With mBJ, we obtain for LuTiSi2O7 in C2/c, No. 15 (remark: another spin order may be lower) a magnetic moment per formula unit of 1.00 μB.

With r2SCAN+rVV10, we obtain for EuLuCuTe3 in Cmcm, No. 63 a total spin moment of 7.00 μB/formula unit.

With DFT-r2SCAN, we obtain for YZnSn in P3m1, No. 156 a magnetic moment of 0.00 μB per formula unit.

Calculations on Ti6InGa in P-6m2, No. 187 with DFT-r2SCAN yield a magnetic moment of 0.03 μB per formula unit.

Calculations on AuIn2 in R-3m with DFT-r2SCAN yield a net magnetisation of 0.00 μB per formula unit.

Calculations on TiNbSbO6 in P-1, No. 2 with DFT-HSE06 yield a total magnetic moment per formula unit of 0.00 Bohr magnetons.

With r2SCAN+rVV10, we obtain for Cu2ZnSiTe4 in Pmn21, No. 31 a net moment per formula unit of 0.00 μB.

Calculations on Bi2ScGaO6 in Pm with r2SCAN+rVV10 yield a net moment of 0.00 μB/formula unit.

Calculations on CsCoCl4 in P21/c, No. 14 with r2SCAN+U+rVV10 yield a total spin moment of 2.00 μB per formula unit.

With DFT-r2SCAN, we obtain for PaRhP in P-3m1, No. 164 (remark: the magnetic order is undecided) a net moment of 0.4 μB/formula unit.

With DFT (LDA), we obtain for CsNpAgS3 in Cmcm, No. 63 a net magnetic moment of 3.0 μB/formula unit.

With BEEF-vdW, we obtain for B1 lanthanum monophosphide a net moment per formula unit of 0.00 μB.

Calculations on Nd2W2C3 in C2/m, No. 12 with DFT-r2SCAN (remark: 4f moments left out) yield a magnetic moment of 0.00 μB per formula unit.

Calculations on MoRhNi2 in P4/mmm, No. 123 with DFT-HSE06 (remark: another spin order may be lower) yield a total magnetic moment of 1.18 μB per formula unit.

With AM05, we obtain for CeNiC2 in Amm2, No. 38 a net magnetic moment of 0.00 μB/formula unit.

With r2SCAN+rVV10, we obtain for thallium monosulfide in P-62m, No. 189 a total magnetic moment of 0.00 μB/formula unit.